Computed values

We ran r²SCAN+rVV10 on Li3Ba2MgBi4 (space group P-4m2, no. 115) and found that its bare plasma frequency ω_pl is 4.47 eV, its Fermi-surface rms average of v_F is 16.1 ×10⁵ m/s, its figure of merit ρ_0λ is 39.5 ×10⁻¹⁶ Ω m², its minimum plasma energy ħω_p is 0.15 eV, its maximum Drude plasma frequency is 5.47 eV and its resistivity–mean free path product along the best axis is 26.4 ×10⁻¹⁶ Ω m².

We ran r2SCAN meta-GGA on Co2Ga5 (space group P63/mmc) and found that its bare plasma frequency ω_pl is 2.20 eV, its Fermi-surface rms average of v_F is 4.63 ×10⁵ m/s, its figure of merit ρ_0λ is 49.4 ×10⁻¹⁶ Ω m², its minimum plasma energy ħω_p is 1.75 eV, its maximum Drude plasma frequency is 2.39 eV and its resistivity–mean free path product along the best axis is 43.9 ×10⁻¹⁶ Ω m².

When Gd2CuGa3 (space group P3m1) is calculated with r2SCAN meta-GGA, the bare plasma frequency ω_pl is 1.81 eV, the Fermi-surface rms average of v_F is 3.99 ×10⁵ m/s, the figure of merit ρ_0λ is 64.6 ×10⁻¹⁶ Ω m², the minimum plasma energy ħω_p is 1.09 eV, the maximum Drude plasma frequency is 2.08 eV and the resistivity–mean free path product along the best axis is 50.9 ×10⁻¹⁶ Ω m².

We ran r2SCAN meta-GGA on RuAu3Zn6 (space group P2_1/m, no. 11) and found that its bare plasma frequency ω_pl is 4.35 eV, its Fermi-surface rms average of v_F is 5.96 ×10⁵ m/s, its figure of merit ρ_0λ is 16.8 ×10⁻¹⁶ Ω m², its minimum plasma energy ħω_p is 3.11 eV, its maximum Drude plasma frequency is 5.97 eV and its resistivity–mean free path product along the best axis is 9.61 ×10⁻¹⁶ Ω m².

We ran r2SCAN meta-GGA on Ca2InGa2 (space group Cmmm, no. 65) and found that its bare plasma frequency ω_pl is 5.71 eV, its Fermi-surface rms average of v_F is 8.63 ×10⁵ m/s, its figure of merit ρ_0λ is 13.5 ×10⁻¹⁶ Ω m², its minimum plasma energy ħω_p is 5.01 eV, its maximum Drude plasma frequency is 6.68 eV and its resistivity–mean free path product along the best axis is 10.4 ×10⁻¹⁶ Ω m².

We ran r2SCAN meta-GGA on Cu3GeSe2S2 (space group C2) and found that its bare plasma frequency ω_pl is 2.90 eV, its Fermi-surface rms average of v_F is 3.28 ×10⁵ m/s, its figure of merit ρ_0λ is 21.2 ×10⁻¹⁶ Ω m², its minimum plasma energy ħω_p is 2.86 eV, its maximum Drude plasma frequency is 2.92 eV and its resistivity–mean free path product along the best axis is 20.6 ×10⁻¹⁶ Ω m².

When La5Ga2Te2 (space group Cmce, no. 64) is calculated with r²SCAN+rVV10, the bare plasma frequency ω_pl is 1.41 eV, the Fermi-surface rms average of v_F is 2.09 ×10⁵ m/s, the figure of merit ρ_0λ is 56.6 ×10⁻¹⁶ Ω m², the minimum plasma energy ħω_p is 1.28 eV, the maximum Drude plasma frequency is 1.52 eV and the resistivity–mean free path product along the best axis is 51.8 ×10⁻¹⁶ Ω m².

We ran r2SCAN meta-GGA on AuSn2P (space group R3m, no. 160) and found that its bare plasma frequency ω_pl is 6.66 eV, its Fermi-surface rms average of v_F is 11.0 ×10⁵ m/s, its figure of merit ρ_0λ is 12.7 ×10⁻¹⁶ Ω m², its minimum plasma energy ħω_p is 6.25 eV, its maximum Drude plasma frequency is 7.41 eV and its resistivity–mean free path product along the best axis is 10.6 ×10⁻¹⁶ Ω m².

When Mg4In2Sn3 (space group P-1, no. 2) is calculated with r2SCAN meta-GGA, the bare plasma frequency ω_pl is 6.48 eV, the Fermi-surface rms average of v_F is 9.66 ×10⁵ m/s, the figure of merit ρ_0λ is 12.1 ×10⁻¹⁶ Ω m², the minimum plasma energy ħω_p is 6.02 eV, the maximum Drude plasma frequency is 6.80 eV and the resistivity–mean free path product along the best axis is 11.3 ×10⁻¹⁶ Ω m².

When Cu3Ag (space group P4/nmm, no. 129) is calculated with r2SCAN meta-GGA, the bare plasma frequency ω_pl is 8.62 eV, the Fermi-surface rms average of v_F is 11.4 ×10⁵ m/s, the figure of merit ρ_0λ is 7.69 ×10⁻¹⁶ Ω m², the minimum plasma energy ħω_p is 8.38 eV, the maximum Drude plasma frequency is 8.73 eV and the resistivity–mean free path product along the best axis is 7.31 ×10⁻¹⁶ Ω m².

When Y6Pd5Cu (space group Cmmm, no. 65) is calculated with r2SCAN meta-GGA, the bare plasma frequency ω_pl is 5.35 eV, the Fermi-surface rms average of v_F is 6.18 ×10⁵ m/s, the figure of merit ρ_0λ is 11.0 ×10⁻¹⁶ Ω m², the minimum plasma energy ħω_p is 5.22 eV, the maximum Drude plasma frequency is 5.45 eV and the resistivity–mean free path product along the best axis is 10.7 ×10⁻¹⁶ Ω m².

We ran r2SCAN meta-GGA on Mo6Co6C (space group Fd-3m) and found that its bare plasma frequency ω_pl is 2.61 eV, its Fermi-surface rms average of v_F is 2.17 ×10⁵ m/s, its figure of merit ρ_0λ is 17.8 ×10⁻¹⁶ Ω m² and its current spin polarization is 24 %.

When SrCa2Ir (space group Pnma, no. 62) is calculated with r2SCAN meta-GGA, the bare plasma frequency ω_pl is 2.35 eV, the Fermi-surface rms average of v_F is 3.47 ×10⁵ m/s, the figure of merit ρ_0λ is 32.6 ×10⁻¹⁶ Ω m², the minimum plasma energy ħω_p is 1.88 eV, the maximum Drude plasma frequency is 2.72 eV and the resistivity–mean free path product along the best axis is 24.8 ×10⁻¹⁶ Ω m².

When Cr2GeVTe6 (space group R3, no. 146) is calculated with r²SCAN+rVV10, the bare plasma frequency ω_pl is 1.47 eV, the Fermi-surface rms average of v_F is 2.39 ×10⁵ m/s, the figure of merit ρ_0λ is 63.5 ×10⁻¹⁶ Ω m², the minimum plasma energy ħω_p is 1.37 eV, the maximum Drude plasma frequency is 1.64 eV and the resistivity–mean free path product along the best axis is 50.5 ×10⁻¹⁶ Ω m².

When Y2MgFe2 (space group P4/mbm, no. 127) is calculated with r2SCAN meta-GGA, the bare plasma frequency ω_pl is 2.93 eV, the Fermi-surface rms average of v_F is 3.67 ×10⁵ m/s, the figure of merit ρ_0λ is 24.2 ×10⁻¹⁶ Ω m², the minimum plasma energy ħω_p is 2.89 eV, the maximum Drude plasma frequency is 3.01 eV and the resistivity–mean free path product along the best axis is 21.4 ×10⁻¹⁶ Ω m².

When Y3Bi2As (space group I4/mmm, no. 139) is calculated with r²SCAN+rVV10, the bare plasma frequency ω_pl is 1.82 eV, the Fermi-surface rms average of v_F is 5.73 ×10⁵ m/s, the figure of merit ρ_0λ is 87.9 ×10⁻¹⁶ Ω m², the minimum plasma energy ħω_p is 1.77 eV, the maximum Drude plasma frequency is 1.90 eV and the resistivity–mean free path product along the best axis is 79.2 ×10⁻¹⁶ Ω m².